DFT results

| Crystal | Space group | Theory | ε′(633 nm) | ε2 at 633 nm |
|---|---|---|---|---|
| BaPt₂In₅ | #71 | DFT-r2SCAN | -11 | 20 |
| Sr2NiZn | R3m | r2SCAN+rVV10 | -7.2 | 11 |
| Ca₂Ir₄InSn₃ | #115 | DFT-r2SCAN | -4.2 | 17 |
| MgNi4Cu | F-43m | DFT-r2SCAN | -10 | 17 |